DFT results

[DFT-PBE] L12 PtCu₃: elastic shear modulus = 56 GPa, tensile modulus = 150 GPa
[r²SCAN+rVV10] Cs₂NiFe(CN)₆ (space group Fm-3m): elastic shear modulus = 20 GPa, tensile modulus = 56 GPa
[DFT-PBE] ZrTiW (space group Imma): elastic shear modulus = 36 GPa, tensile modulus = 100 GPa
[r²SCAN+U] Cd₂VO₃(PO₄) (space group P2₁/m): elastic shear modulus = 36 GPa, tensile modulus = 97 GPa
[DFT-r2SCAN] NaCa₂Ru₂Si₂ (space group I4/mmm): elastic shear modulus = 32 GPa, tensile modulus = 76 GPa
[DFT-PBE] CaV₂B₆ (space group P6/mmm): elastic shear modulus = 196.8 GPa, tensile modulus = 449 GPa
[DFT-r2SCAN] Ba₃Rh₉Zn₂In₄ (space group Cmmm): elastic shear modulus = 46 GPa, tensile modulus = 121 GPa
[DFT-r2SCAN] Hf₂Ge₂TeSe (space group P4/nmm): elastic shear modulus = 42 GPa, tensile modulus = 97 GPa